{"compound": "LaPd6Al", "space_group": "P4/mmm", "method": "DFT-r2SCAN", "plasma energy ħω_p [eV]": 3.11, "Fermi velocity vF (rms) [×10⁵ m/s]": 3.90, "ρλ [×10⁻¹⁶ Ω m²]": 23.9, "lowest plasma frequency ωp [eV]": 3.03, "plasma frequency along the direction where it is highest [eV]": 3.25, "resistivity × MFP along the best axis [×10⁻¹⁶ Ω m²]": 22.4}
{"compound": "Ag2Zn2Al3", "space_group": "P21/c", "method": "DFT-r2SCAN", "plasma energy ħω_p [eV]": 5.28, "Fermi velocity vF (rms) [×10⁵ m/s]": 7.69, "ρλ [×10⁻¹⁶ Ω m²]": 14.7, "lowest plasma frequency ωp [eV]": 4.85, "plasma frequency along the direction where it is highest [eV]": 5.87, "resistivity × MFP along the best axis [×10⁻¹⁶ Ω m²]": 12.3}
{"compound": "Zr2Mn3Ge", "space_group": "P63/mmc", "method": "DFT-r2SCAN", "plasma energy ħω_p [eV]": 1.44, "Fermi velocity vF (rms) [×10⁵ m/s]": 1.60, "ρλ [×10⁻¹⁶ Ω m²]": 41.6, "lowest plasma frequency ωp [eV]": 1.33, "plasma frequency along the direction where it is highest [eV]": 1.64, "resistivity × MFP along the best axis [×10⁻¹⁶ Ω m²]": 32.3}
{"compound": "Sr2Pd3ZnSb4", "space_group": "P-4m2", "method": "DFT-r2SCAN", "plasma energy ħω_p [eV]": 3.60, "Fermi velocity vF (rms) [×10⁵ m/s]": 6.18, "ρλ [×10⁻¹⁶ Ω m²]": 24.5, "lowest plasma frequency ωp [eV]": 2.45, "plasma frequency along the direction where it is highest [eV]": 4.06, "resistivity × MFP along the best axis [×10⁻¹⁶ Ω m²]": 19.7}
{"compound": "La2Pt3SnSi4", "space_group": "P-4m2", "method": "DFT-r2SCAN", "plasma energy ħω_p [eV]": 4.06, "Fermi velocity vF (rms) [×10⁵ m/s]": 7.02, "ρλ [×10⁻¹⁶ Ω m²]": 22.3, "lowest plasma frequency ωp [eV]": 2.50, "plasma frequency along the direction where it is highest [eV]": 4.65, "resistivity × MFP along the best axis [×10⁻¹⁶ Ω m²]": 17.3}
{"compound": "Pd12InBi3", "space_group": "P4/mmm", "method": "DFT-r2SCAN", "plasma energy ħω_p [eV]": 3.06, "Fermi velocity vF (rms) [×10⁵ m/s]": 3.45, "ρλ [×10⁻¹⁶ Ω m²]": 20.6, "lowest plasma frequency ωp [eV]": 2.29, "plasma frequency along the direction where it is highest [eV]": 3.38, "resistivity × MFP along the best axis [×10⁻¹⁶ Ω m²]": 17.1}
{"compound": "LaZr3N4", "space_group": "P63/mmc", "method": "DFT-r2SCAN", "plasma energy ħω_p [eV]": 4.98, "Fermi velocity vF (rms) [×10⁵ m/s]": 6.42, "ρλ [×10⁻¹⁶ Ω m²]": 13.6, "lowest plasma frequency ωp [eV]": 4.83, "plasma frequency along the direction where it is highest [eV]": 5.28, "resistivity × MFP along the best axis [×10⁻¹⁶ Ω m²]": 12.0}
{"compound": "Ca2Mg3Rh2", "space_group": "C2/m", "method": "DFT-r2SCAN", "plasma energy ħω_p [eV]": 4.46, "Fermi velocity vF (rms) [×10⁵ m/s]": 6.03, "ρλ [×10⁻¹⁶ Ω m²]": 15.4, "lowest plasma frequency ωp [eV]": 3.89, "plasma frequency along the direction where it is highest [eV]": 4.81, "resistivity × MFP along the best axis [×10⁻¹⁶ Ω m²]": 12.9}
{"compound": "Pd5InSe", "space_group": "P4/mmm", "method": "DFT-r2SCAN", "plasma energy ħω_p [eV]": 3.37, "Fermi velocity vF (rms) [×10⁵ m/s]": 3.84, "ρλ [×10⁻¹⁶ Ω m²]": 19.1, "lowest plasma frequency ωp [eV]": 3.26, "plasma frequency along the direction where it is highest [eV]": 3.58, "resistivity × MFP along the best axis [×10⁻¹⁶ Ω m²]": 18.7}
{"compound": "YbFe6Ga6", "space_group": "Immm", "method": "DFT-r2SCAN", "plasma energy ħω_p [eV]": 2.72, "Fermi velocity vF (rms) [×10⁵ m/s]": 2.95, "ρλ [×10⁻¹⁶ Ω m²]": 21.8, "lowest plasma frequency ωp [eV]": 2.38, "plasma frequency along the direction where it is highest [eV]": 3.24, "resistivity × MFP along the best axis [×10⁻¹⁶ Ω m²]": 17.3}
{"compound": "ZrTaAg", "space_group": "P4/nmm", "method": "DFT-r2SCAN", "plasma energy ħω_p [eV]": 4.69, "Fermi velocity vF (rms) [×10⁵ m/s]": 4.37, "ρλ [×10⁻¹⁶ Ω m²]": 10.2, "lowest plasma frequency ωp [eV]": 3.94, "plasma frequency along the direction where it is highest [eV]": 5.02, "resistivity × MFP along the best axis [×10⁻¹⁶ Ω m²]": 8.66}
{"compound": "TmPdZn", "space_group": "P-62m", "method": "DFT-r2SCAN", "plasma energy ħω_p [eV]": 3.98, "Fermi velocity vF (rms) [×10⁵ m/s]": 4.08, "ρλ [×10⁻¹⁶ Ω m²]": 14.5, "lowest plasma frequency ωp [eV]": 3.42, "plasma frequency along the direction where it is highest [eV]": 4.91, "resistivity × MFP along the best axis [×10⁻¹⁶ Ω m²]": 9.40}